Computed values

## TiNb₄Mo₃ in P4/mmm, temperature: 300
PET-MAD, anharmonic (SCPH), static frequency at 300 K, on a structure that the potential relaxed and DFT didn't results
static frequency of the lowest-lying zone-centre optic mode at 300 K by SCPH with a machine-learning interatomic potential: 52 cm-1